## Ba2SiTe4 (No. 11)
HSE06 hybrid DFT results
complexity factor of the electrons in HSE06: 1.3
electron mass in HSE06, in the lightest direction: 0.46 mₑ
electron mass in HSE06, in the heaviest direction: 3.39 mₑ
least vertical distance from the electrons' band to the next, near its edge, in HSE06: 0.31 eV
assured complexity factor of the electrons in HSE06: 1.3
assured density-of-states mass of the electrons in HSE06: 0.85 mₑ

## olivine-type Mg2SnS4
HSE06 hybrid DFT results
complexity factor of the electrons in HSE06: 1.1
electron mass in HSE06, in the lightest direction: 0.38 mₑ
electron mass in HSE06, in the heaviest direction: 0.81 mₑ
least vertical distance from the electrons' band to the next, near its edge, in HSE06: 0.03 eV
assured complexity factor of the electrons in HSE06: 0.9
assured density-of-states mass of the electrons in HSE06: 0.34 mₑ

## PtGeS (No. 198)
HSE06 hybrid DFT results
complexity factor of the electrons in HSE06: 3.7
electron mass in HSE06, in the lightest direction: 1.94 mₑ
electron mass in HSE06, in the heaviest direction: 1.94 mₑ
least vertical distance from the electrons' band to the next, near its edge, in HSE06: 0.03 eV
assured complexity factor of the electrons in HSE06: 3.7
assured density-of-states mass of the electrons in HSE06: 4.13 mₑ